DFT results

We ran GGA-PBE on O substituting for N in Zr3N2 (R-3c) (1 in 12) (remark: doubtful: it includes the strain energy of another functional's geometry) and found that its ΔE_sub is -1.86 eV.
We ran r2SCAN+rVV10 on trigonal KPdIO6 (P312) and found that its mass per unit volume is 4.51 g/cm3, its energy above the convex hull of competing phases is -16 meV per atom and its E_coh is 3.43 eV atom⁻¹.
When trigonal ordered Mg0.5Zn0.5O (P3m1) (superlattice period 4 + 4) is calculated with rigid-ion Morse (force field), the cell volume per atom is 11.8 Å³ per atom.
When a solid solution of 45 mol% AlAs in GaAs, Be-doped at a level of 10^19 cm⁻³, after growth at 900 °C with anion share 0.65 is calculated with HSE (33% exact exchange) defect energies in mass action, the log10 of the hole concentration in cm⁻³ is 19.00 and the thermodynamic supersaturation is -0.342 eV.